- CdLi2Se2 (P3m1, no. 156): r²SCAN+rVV10 total spin moment 0.00 μB/formula unit
- Ni2SiO4 (Fd-3m): r²SCANh (remark: in its own antiferromagnetic order) magnetic moment per formula unit 0.00 μB
- Mg2LiF5 (Pmn2_1, no. 31): r2SCAN net magnetic moment 0.00 μB/formula unit
- Eu(OH)Br·2H2O (P4/nmm): r²SCAN+rVV10 total spin moment per formula unit 7.0 μB
- TaNb2TiCo8 (P3m1): AM05 (remark: another spin order may be lower) net moment 4.80 μB/formula unit
- RhMnLaSi2 (I-4m2, no. 119): r2SCAN total spin moment 0.00 μB per formula unit
- HgAgSbTe3 (Cc, no. 9): r²SCAN+rVV10 total magnetic moment 0.00 μB/formula unit
- Mg3B2N4 (Pmm2, no. 25): r2SCAN magnetic moment 0.00 μB/formula unit
- BONH2 (P-1, no. 2): HSE06+D3 net magnetic moment 0.00 μB per formula unit
- Ag3Pt4Mn2Fe3 (P2/m, no. 10): HSE06 (remark: another spin order may be lower) magnetic moment per formula unit 12.84 μB
- Cu2PtFe (I-4m2, no. 119): HSEsol total spin moment 3.79 μB/formula unit
- linnaeite (Co3S4): revPBE (remark: in its own antiferromagnetic order) magnetic moment 0.00 μB/formula unit
- Fe3Rh4Al (P4/mmm): r2SCAN net magnetic moment 13.15 μB per formula unit
- V6NbGe6 (P6/mmm, no. 191): r2SCAN net magnetic moment 0.00 μB per formula unit
- Ta2BaSe4 (Pbcm, no. 57): r²SCAN+rVV10 magnetic moment per formula unit 0.00 μB
- Sr2ScInO4F2 (P21/c): r2SCAN net moment per formula unit 0.00 μB